Computed values

| Compound | Functional | Remark | Valence-band offset (ZnGeP2 minus Ga2AsP) [eV] | Conduction-band offset (ZnGeP2 minus Ga2AsP) [eV] |
|---|---|---|---|---|
| tetragonal zinc germanium phosphide (110)/tetragonal Ga2AsP(100) [zincblende (110)] interface | r2SCAN+rVV10 with HSE06 band edges | not checked against measurements | -0.22 | -0.11 |